- AgRuSc2 in P4/mmm, No. 123: r²SCAN electrical resistivity along the a axis at 300 K 18 uOhm cm, electrical resistivity along the c axis at 300 K 7.0 uOhm cm
- ClGa4La3 in I4/mcm, No. 140: r²SCAN electrical resistivity along the a axis at 300 K 55 uOhm cm, electrical resistivity along the c axis at 300 K 46 uOhm cm